Na2BeGeSe3S (P1), biaxial ε∥ = +1.5%, (001) plane; DD-RSH-CAM; computed direct gap Eg,dir 3.773 eV
Tl3CeBi3S8 (R-3m); r2SCAN+rVV10; average volume per atom 28 A^3/atom
Er (P6_3/mmc); r²SCAN (remark: 4f moments left out); logarithmic derivative of the magnetic moment with respect to volume 0.49; B 44.3 GPa [measured: bulk modulus 41.1 GPa (298 K, isothermal)]
Tl3TeF (Pm-3m); r2SCAN+rVV10; average volume per atom 29 A^3/atom
diamond cubic Si (Fd-3m), nearest-neighbor Sn_Si–Zn_Si pair; r²SCAN; ΔE relative to the closest pair (lowest found, q = -2, d = 3.85 Å) 0.01 eV; ΔE relative to the closest pair (lowest found, q = -2, d = 4.52 Å) -0.05 eV; ΔE relative to the closest pair (lowest found, q = -2, d = 5.45 Å) -0.02 eV
rhombohedral LaGaO3, Ni_Ga defect, at the chemical potential limit most favorable to the defect; r2SCAN with HSE06 band edges (remark: further charges may be stable); energy of formation for net charge +3 with the electron chemical potential at the VBM -1.73 eV; energy of formation for net charge +1 with the electron chemical potential at the VBM -1.48 eV; energy of formation for net charge 0 with the electron chemical potential at the VBM 0.45 eV; energy of formation for net charge -1 with the electron chemical potential at the VBM 2.48 eV; energy of formation for net charge -2 with the electron chemical potential at the VBM 8.01 eV; energy of formation for net charge -3 with the electron chemical potential at the VBM 12.95 eV
LiSO3F (C2/m), biaxial ε∥ = -1.5%, (001) plane; rVV10; computed band gap 5.6 eV
PdAu6Al (Amm2); r²SCAN; color coordinate L* 82; color coordinate a* 5; CIE b* 9; C* value in CIELAB color space 10